Simulation summary

the bismuth nickel fluoride BiNi2F9 (P321) was studied in optB88-vdW, where its calculated E_gap equals 0.00 eV.

Within r2SCAN shifted to the HSE06 gap+SOC, NaHAt (P-1) is found to have a photon energy hν at the 1 per micron onset of direct absorption of 3.42 eV, a calculated energy difference ΔE (absorption onset minus band gap) of 0.02 eV, a photon energy hν at the 10 per micron onset of direct absorption of 4.03 eV, a coefficient of direct absorption for 589 nm light of 0.00 per μm and a theoretical maximum power conversion efficiency of a 0.5 μm thick solar cell from direct absorption of 1.6 %.